Computed values

DFT-r2SCAN run on Ba2C7O [C2/m] finished: unit cell volume = 638.8 Å³, number of formula units Z = 4
DFT-r2SCAN run on orthorhombic Sc3MgAl [Cmcm] finished: cell volume V = 436.4 Å³, number of atoms in the cell = 20, volume per atom = 21.82 Å³
DFT-PBEsol run on MgAl2Se4 [I-42m] finished: unit cell volume = 346.0 Å³, number of atoms in the cell = 14
SevenNet-l3i5 (machine-learned potential) run on orthorhombic AgScZr2 [Pmm2] finished: volume of the conventional unit cell (4 atoms) = 86.19 Å³
MACE-MPA-0 (machine-learned potential) run on D022 titanium trialuminide [I4/mmm] finished: conventional cell volume (Z = 2) = 124.6 Å³
DFT (LDA) run on trigonal SrZn2P2 [P-3m1] finished: unit cell volume = 96.39 Å³, number of formula units Z = 1
MACE-MPA-0 (machine-learned potential) run on Ba2HfZrO6 [P4/mmm] finished: volume of the conventional unit cell = 151.5 Å³, number of atoms in the cell = 10
rVV10 run on tetragonal lead zirconate titanate 50/50 [P4mm] finished: unit cell volume = 141.3 Å³, number of atoms in the cell = 10
DFT-r2SCAN run on monoclinic NdO(OH) [P21] finished: volume of the unit cell (Z = 2) = 100.3 Å³, volume per atom = 12.54 Å³
DFT-r2SCAN run on orthorhombic VW2B4 [Immm] finished: unit cell volume (Z = 2) = 130.1 Å³
DFT-r2SCAN run on Y3Cu4Si3Ge [Imm2] finished: volume of the conventional unit cell (22 atoms) = 371.9 Å³
PET-OMAD-S+D3(BJ) (machine-learned potential) run on trigonal elemental selenium [P3121] finished: unit cell volume (3 atoms) = 67.17 Å³, volume per atom = 22.39 Å³
HSEsol run on LiAl5Sb5I [Pmn21] finished: cell volume V (Z = 2) = 700.8 Å³
DFT (LDA) run on rhombohedral PbTiS3 [R3m] finished: volume of the unit cell (hexagonal axes, Z = 3) = 305.6 Å³
DFT-PBEsol run on ZrSi5C5Sn [Cm] finished: conventional cell volume (24 atoms) = 321.3 Å³
MACE-MPA-0 (machine-learned potential) run on tetragonal NiPtAl2 [I-4m2] finished: cell volume V (Z = 2) = 107.5 Å³
DFT-HSE06 run on monoclinic CaZnTeO5 [C2/c] finished: unit cell volume (Z = 4) = 420.1 Å³
rVV10 run on LaY3O4Br2I2 [I4mm] finished: unit cell volume (Z = 2) = 550.9 Å³
DFT-r2SCAN run on U2Si [P-3m1] finished: volume of the conventional unit cell = 61.53 Å³, number of atoms in the cell = 3, volume per atom = 20.51 Å³
DFT-r2SCAN run on full-Heusler Fe2TiSi finished: unit-cell volume (16 atoms) = 179.8 Å³
PET-OMat-S (machine-learned potential) run on hexagonal NbMoN2 [P-6m2] finished: cell volume V = 84.63 Å³, number of atoms in the cell = 8
r2SCAN+SOC run on cubic Sr3SbBr3 [Pm-3m] finished: unit-cell volume (7 atoms) = 265.8 Å³
HISS run on rhombohedral Pt2AgIn4 [R-3m] finished: unit cell volume (hexagonal axes, Z = 3) = 462.8 Å³, volume per atom = 22.04 Å³
r2SCAN+rVV10 run on Cu2BeF6 [Pnma] finished: unit cell volume = 396.0 Å³, number of atoms in the cell = 36, volume per atom = 11.00 Å³
DFT (LDA) run on monoclinic InAlP2 [Cm] finished: unit-cell volume = 179.1 Å³, number of formula units Z = 2
r2SCAN+rVV10 run on orthorhombic GaAl3Sb2As2 [Pmn21] finished: conventional cell volume = 411.4 Å³, number of formula units Z = 2
HSEsol run on tetragonal Cu2BeSiTe4 [I-42m] finished: unit cell volume (16 atoms) = 391.0 Å³
DFT-HSE06 run on β-gallium oxide hydroxide [Pmn21] finished: volume of the conventional unit cell = 63.28 Å³, number of formula units Z = 2
rVV10 run on monoclinic VSnPt2Se8 [C2/m] finished: unit cell volume = 552.0 Å³, number of formula units Z = 2, volume per atom = 23.00 Å³
r2SCAN+rVV10 run on tetragonal Na2HgSiTe4 [I-42m] finished: volume of the unit cell (Z = 2) = 467.7 Å³
PET-OMat-S (machine-learned potential) run on cubic RuPtP [F-43m] finished: cell volume V = 176.0 Å³, number of formula units Z = 4
PET-OMat-S (machine-learned potential) run on tetragonal TiWIrCu [P4mm] finished: unit-cell volume = 58.44 Å³, number of atoms in the cell = 4